Calculated properties

| Crystal | Space group | Theory | Result |
|---|---|---|---|
| ThAc₂ | No. 139 | r2SCAN+rVV10 | cell volume V 236.6 Å³; number of formula units Z 2; volume per atom 39.44 Å³ |
| GeSiO4 | F-43m | PBE | cell volume 457.9 Å³; number of atoms in the cell 24 |